- Sn₂Te₃ in R3̄m, no. 166: Boltzmann equation in the hybrid HSE06+D3 (remark: relaxed again to a volume 8% smaller than its try's) share of the lattice thermal conductivity that is tunnelling between modes at 300 K by the Boltzmann equation in HSE06 5.00 %, mean width of the phonons, as a share of their frequency, at 300 K by the Boltzmann equation in HSE06 1.80 %